{"compound": "phosphoryl dibromide fluoride (POBr2F)", "space_group": "#62", "system": "(201) face", "method": "r2SCAN+rVV10", "surface energy γ [J/m²]": 0.1}
{"compound": "CsCaInCl6", "space_group": "P312", "method": "r2SCAN+rVV10", "computed E_gap [eV]": 4.5}
{"compound": "Ca2Pd2Cd", "space_group": "#15", "method": "r²SCAN", "theoretical density [g cm⁻³]": 5.95, "E_hull (compound itself excluded from the hull) [meV atom⁻¹]": 12, "atomisation energy per atom [eV atom⁻¹]": 3.36, "D(EF) [per eV per atom]": 0.46}
{"compound": "C4H6N2Te2Pb", "space_group": "#59", "system": "at 1 GPa", "method": "r2SCAN+D3(BJ)", "average volume per atom [Å3/atom]": 16}